Simulation summary

rhombohedral ZnPd3Ca2(01-12) (R-3m) / DFT (r2SCAN) / specific surface energy: 1.07 J/m^2
cubic HgSe2(511) (Pa-3) / r2SCAN+rVV10 (remark: perhaps lowered by a distortion) / specific surface energy: 0.34 J/m^2
Ta2NbW3 (Cmmm), (010) surface, 20.4 Å film / HSE12 (remark: doubtful: it includes the strain energy of another functional's geometry) / specific surface energy: 3.21 J/m^2
tetragonal TlHg6(101) (P4/mmm) / DFT (r2SCAN) (remark: perhaps lowered by a distortion) / specific surface energy: 0.23 J/m^2